Computed values

ScTiSbO6 (P-31c) by r²SCAN+rVV10 → volume 11.3 Å³ per atom
strontium lead tin bromide (SrPb2SnBr8) (P2/m, #10) by r²SCAN+rVV10 → energy above hull 51 meV/atom, cohesive energy 3.25 eV/atom, density 4.85 g/cm³, formation energy with spin-orbit coupling -1.238 eV/atom